Calculated properties

DFT-PBE predicts that cotunnite HfO2 (Pnma) has a conventional cell volume of 120.3 Å³ and a number of formula units Z of 4.

EAM (force field) gives Ag3Ni (P4/mmm) a conventional cell volume of 63.53 Å³ and a number of formula units Z of 1.

LC-ωPBE gives Ba3GeO (Pm-3m) a conventional cell volume (5 atoms) of 153.0 Å³ and a volume per atom of 30.60 Å³.

r²SCAN+rVV10 predicts that MgPb3Se4 (Cmmm) has a conventional cell volume (16 atoms) of 430.6 Å³.

HISS gives C54 niobium disilicide a conventional cell volume of 345.3 Å³ and a number of formula units Z of 8.

r²SCAN+SOC gives Ga2Au2Sr (P4/nmm) a conventional cell volume of 212.0 Å³ and a number of formula units Z of 2.

r²SCAN+rVV10 predicts that CdLiCl3 (P2_1/m) has a conventional cell volume of 219.3 Å³ and a number of formula units Z of 2.

r²SCAN+rVV10 predicts that Zn3TeSe2 (P3m1) has a conventional cell volume (Z = 1) of 145.7 Å³.

DFT-r2SCAN predicts that Hg2Fe3Th (P6/mmm) has a conventional cell volume (6 atoms) of 113.5 Å³.

DFT (LDA) predicts that Zn3HgSe4 (I-42m) has a conventional cell volume of 367.3 Å³ and a number of formula units Z of 2.

DFT-PBEsol gives In4Ir (Fmmm) a conventional cell volume (Z = 4) of 474.4 Å³.

r²SCAN+rVV10 predicts that Y9RhTe8 (R-3) has a conventional cell volume (hexagonal axes, 54 atoms) of 1559 Å³.